the Bethe-Salpeter equation (on r2SCAN's bands) run on Tl₃In₂F₇ in P312 finished: Bethe-Salpeter binding energy E_b of the first singlet exciton = 0.497 eV, energy of the first bright exciton relative to the lowest singlet exciton = 0.000 meV, E(first non-dark singlet) − E(S_1) = 0.000 meV, total oscillator strength per unit volume of the lowest-energy bright exciton = 0.82 per nm³, first bright exciton's oscillator strength in its most strongly absorbed polarisation = 2.5 per nm³, singlet–triplet exchange splitting of the lowest exciton = 791.6 meV
the Bethe-Salpeter equation (on r2SCAN's bands) run on KP2N3F2 in Pmn21, gap: G0W0 finished: Bethe-Salpeter binding energy E_b of the first singlet exciton = 1.332 eV, energy of the first bright exciton relative to the lowest singlet exciton = 166 meV, E(first non-dark singlet) − E(S_1) = 160 meV, total oscillator strength per unit volume of the lowest-energy bright exciton = 0.19 per nm³, first bright exciton's oscillator strength in its most strongly absorbed polarisation = 0.6 per nm³, singlet–triplet exchange splitting of the lowest exciton = 249.4 meV
the Bethe-Salpeter equation (on r2SCAN's bands) run on potassium hexachloroplumbate(IV) in P3̄1m finished: Bethe-Salpeter binding energy E_b of the first singlet exciton = 1.971 eV, singlet–triplet exchange splitting of the lowest exciton = 231.3 meV
the Bethe-Salpeter equation (on r2SCAN's bands) run on trisodium orthoborate in P2₁/c, gap: HSE06 finished: Bethe-Salpeter binding energy E_b of the first singlet exciton = 1.109 eV, energy of the first bright exciton relative to the lowest singlet exciton = 822 meV, E(first non-dark singlet) − E(S_1) = 44 meV, total oscillator strength per unit volume of the lowest-energy bright exciton = 0.20 per nm³, first bright exciton's oscillator strength in its most strongly absorbed polarisation = 0.6 per nm³, singlet–triplet exchange splitting of the lowest exciton = 133.5 meV
the Bethe-Salpeter equation (on r2SCAN's bands) run on Ag2HgGeF8 in P2/m finished: Bethe-Salpeter binding energy E_b of the first singlet exciton = 1.047 eV, energy of the first bright exciton relative to the lowest singlet exciton = 345 meV, total oscillator strength per unit volume of the lowest-energy bright exciton = 0.12 per nm³, first bright exciton's oscillator strength in its most strongly absorbed polarisation = 0.4 per nm³, singlet–triplet exchange splitting of the lowest exciton = 134.4 meV
the Bethe-Salpeter equation (on r2SCAN's bands) run on scandium sulphate in R3̄c finished: Bethe-Salpeter binding energy E_b of the first singlet exciton = 1.658 eV, energy of the first bright exciton relative to the lowest singlet exciton = 171 meV, E(first non-dark singlet) − E(S_1) = 163 meV, total oscillator strength per unit volume of the lowest-energy bright exciton = 0.30 per nm³, first bright exciton's oscillator strength in its most strongly absorbed polarisation = 0.3 per nm³, singlet–triplet exchange splitting of the lowest exciton = 52.9 meV
the Bethe-Salpeter equation (on r2SCAN's bands) run on CuScCl₄ in Cmcm finished: Bethe-Salpeter binding energy E_b of the first singlet exciton = 0.589 eV, energy of the first bright exciton relative to the lowest singlet exciton = 129 meV, total oscillator strength per unit volume of the lowest-energy bright exciton = 0.16 per nm³, first bright exciton's oscillator strength in its most strongly absorbed polarisation = 0.5 per nm³, singlet–triplet exchange splitting of the lowest exciton = 3.2 meV
the Bethe-Salpeter equation (on r2SCAN's bands) run on Mg₇HgTa₄O₁₈ in P3, gap: G0W0 finished: Bethe-Salpeter binding energy E_b of the first singlet exciton = 1.018 eV, energy of the first bright exciton relative to the lowest singlet exciton = 0.000 meV, E(first non-dark singlet) − E(S_1) = 0.000 meV, singlet–triplet exchange splitting of the lowest exciton = 329.8 meV